Calculated properties

- Hf5Si3 [P6_3/mcm, no. 193]: r2SCAN, harmonic maximum phonon frequency (r2SCAN) 378 cm^-1, softest cell-doubling zone-boundary phonon in r2SCAN (imaginary frequencies given as negative) 57 cm^-1, ω_upper/ω_lower of the lowest phonon gap (r2SCAN, 1 for no gap) 1.068
- Tc3Co4Si [I4/mmm, no. 139]: r2SCAN, harmonic maximum phonon frequency (r2SCAN) 347 cm^-1, softest cell-doubling zone-boundary phonon in r2SCAN (imaginary frequencies given as negative) 25 cm^-1, band-edge frequency ratio f_upper/f_lower of the first phononic bandgap calculated with r2SCAN (1 if no gap exists) 1, r2SCAN harmonic volumetric specific heat at 298 K 3.09 MJ/(m³·K)